Computed values

Fe2NiSn (P4/mmm) | PBEsol | elastic stiffness c12: 201.5 GPa | elastic stiffness c13: 113.0 GPa | elastic stiffness c33: 237.2 GPa | elastic stiffness c44: 79.67 GPa | largest local magnetic moment (spin contribution): 2.353 μ_B | polycrystalline Poisson's ratio ν (Hill average): 0.365
FePt2Ag (P4/mmm) | PBEsol | elastic stiffness c12: 113.4 GPa | elastic stiffness c13: 165.3 GPa | elastic stiffness c33: 263.9 GPa | elastic stiffness c44: 86.11 GPa | largest local magnetic moment (spin contribution): 2.912 μ_B | spin-orbit-induced magnetic anisotropy energy (positive for an easy axis): 1.010 meV atom⁻¹
IrCo2Ga (F-43m) | PBEsol | elastic stiffness c12: 226.1 GPa | elastic stiffness c44: 113.0 GPa | largest local magnetic moment (spin contribution): 1.754 μ_B | polycrystalline Poisson's ratio ν (Hill average): 0.404
Mn2SbBi (R-3m), at the lattice parameters of Sc2SbBi | r2SCAN | elastic stiffness c12: 20.27 GPa | elastic stiffness c13: 24.91 GPa | elastic stiffness c33: 53.78 GPa | elastic stiffness c44: 23.31 GPa | largest local magnetic moment (spin contribution): 4.421 μ_B | polycrystalline Poisson's ratio ν (Hill average): 0.267
MnPtCu2 (P4/mmm) | LDA | elastic stiffness c12: 162.1 GPa | elastic stiffness c13: 169.1 GPa | elastic stiffness c33: 254.7 GPa | elastic stiffness c44: 117.1 GPa | largest local magnetic moment (spin contribution): 3.711 μ_B | spin-orbit-induced magnetic anisotropy energy (positive for an easy axis): -0.331 meV atom⁻¹